crystal & space group & system & method & result \\
\hline
Heusler MnIr$_2$Al & - & - & HISS & frequency of the lowest Γ-point optical mode (negative values denote imaginary frequencies) 169.9 cm-1 \\
Ge$_3$Si$_7$ & Imm2, #44 & - & PET-MAD-S 1.6 (machine-learned potential) & frequency of the lowest Γ-point optical mode (negative values denote imaginary frequencies) 81.09 cm-1 \\
MgYSn$_2$ & P4/mmm, #123 & +2.25% [001]/[110] shear strain & HISS & frequency of the lowest Γ-point optical mode (negative values denote imaginary frequencies) 85.69 cm-1 \\
In$_5$GaAsPSb$_4$ & Cm, #8 & uniaxial ε_[100] = +1%, ε$_⊥$ = 0 & r2SCAN & frequency of the lowest Γ-point optical mode (negative values denote imaginary frequencies) 35.01 cm-1 \\
Co$_2$N & Pnnm, #58 & +3.6% [001]/[100] shear strain & PET-OMAD-S (machine-learned potential) & frequency of the lowest Γ-point optical mode (negative values denote imaginary frequencies) 119.8 cm-1 \\
KInSTe & Cc, #9 & keeping the AgInSTe lattice & MACE-MPA-0 (machine-learned potential) & frequency of the lowest Γ-point optical mode (negative values denote imaginary frequencies) 44.32 cm-1 \\
SrPdZn & P-6m2, #187 & - & HSEsol & frequency of the lowest Γ-point optical mode (negative values denote imaginary frequencies) 91.41 cm-1 \\
YHfZn$_2$ & P4/mmm, #123 & - & SevenNet-0 (machine-learned potential) & frequency of the lowest Γ-point optical mode (negative values denote imaginary frequencies) 84.18 cm-1 \\
V$_5$Ni & Cmmm, #65 & at p = 3 GPa & MEAM (force field) & frequency of the lowest Γ-point optical mode (negative values denote imaginary frequencies) 122.9 cm-1 \\
BaPd & P63/mmc & - & HSE06 & frequency of the lowest Γ-point optical mode (negative values denote imaginary frequencies) 55.84 cm-1 \\
Ta$_3$Nb$_4$ & I4/mmm, #139 & -0.75% biaxial strain parallel to (110) & PET-OMat-S (machine-learned potential) & frequency of the lowest Γ-point optical mode (negative values denote imaginary frequencies) 25.82 cm-1 \\
Ti$_2$Pd$_2$Cu$_2$InAl & P-4m2, #115 & - & PBEsol & frequency of the lowest Γ-point optical mode (negative values denote imaginary frequencies) 49.76 cm-1; phonon-limited basal-plane resistivity at 300 K 41.62 uOhm cm; c-axis resistivity due to electron-phonon scattering at 300 K 50.90 uOhm cm; electron-phonon coupling constant λ 0.307; electron mean free path at 300 K 4.589 nm \\